Simulation summary

YSc₂GaN₄ in R3m, No. 160 by PET-OMAD-S (machine-learned potential) → unit cell volume (hexagonal axes) 275.1 Å³, number of atoms in the cell 24
ZrTi₂Co₃ in P-3m1, No. 164 by r2SCAN → unit cell volume (Z = 1) 86.70 Å³
NaAlSiO₄ in I-4, No. 82 by SevenNet-l3i5 (machine-learned potential) → unit cell volume (Z = 2) 193.2 Å³, volume per atom 13.80 Å³
SnSi₈C in R3m, No. 160 by PET-MAD-S 1.6 (machine-learned potential) → unit cell volume (hexagonal axes) 580.9 Å³, number of atoms in the cell 30
PtFe4 in I4/mmm by EAM (force field) → unit cell volume (Z = 2) 116.6 Å³, volume per atom 11.66 Å³
Sr₄Ir₄CdInSi₂ in I4mm, No. 107 by vdW-DF3-opt1 → unit cell volume 566.0 Å³, number of formula units Z 2, volume per atom 23.58 Å³
Mn5Si3-type Zr5Si3 in P63/mcm by r2SCAN → unit cell volume (Z = 2) 308.6 Å³
Al₂GaPAs₂ in Imm2, No. 44 by r2SCAN → unit cell volume (12 atoms) 263.8 Å³
double perovskite Ca₂AlTaO₆ by r²SCANh → unit cell volume 220.0 Å³, number of atoms in the cell 20
MgHgC₄N₄S₄ in I-4, No. 82 by OFR2 (remark: doubtful: it relaxed to a cell whose proportions differ from the given one's by over 8%) → unit cell volume 522.4 Å³, number of formula units Z 2
TiFeIrGe in F-43m, No. 216 by r2SCAN → unit cell volume (16 atoms) 217.8 Å³
Cu₂HgSnTe₃S in Cm, No. 8 by r²SCAN+rVV10 → unit cell volume (16 atoms) 437.8 Å³